{"formula": "HgBr2 (mercury dibromide)", "sg": "Cmc2_1", "xc": "rev-vdW-DF2", "unit cell volume (Z = 4) [Å³]": 391.6}
{"formula": "La2AgC3O9F", "sg": "P-6m2", "xc": "r²SCAN", "conventional cell volume (Z = 1) [Å³]": 198.6}
{"formula": "InSb2AlN4", "sg": "P3m1", "xc": "PBE", "unit cell volume [Å³]": 129.3, "number of atoms in the cell": 8}
{"formula": "RbBS3", "sg": "P21/c", "xc": "r²SCAN", "conventional cell volume [Å³]": 478.6, "number of atoms in the cell": 20, "volume per atom [Å³]": 23.93}
{"formula": "CaPd2O4", "sg": "I41/a", "xc": "PBE", "cell volume (Z = 4) [Å³]": 350.6, "volume per atom [Å³]": 12.52}
{"formula": "La2Ag3AuSi4", "sg": "C222", "xc": "PET-MAD-S 1.6 (machine-learned potential)", "cell volume V [Å³]": 390.6, "number of formula units Z": 2}
{"formula": "HfMoO5", "sg": "P21/c", "xc": "HSE06+D3", "unit-cell volume [Å³]": 335.4, "number of formula units Z": 4, "volume per atom [Å³]": 11.98}
{"formula": "SnHgGePAs", "sg": "Pm", "xc": "HSE06", "volume of the unit cell [Å³]": 126.0, "number of formula units Z": 1}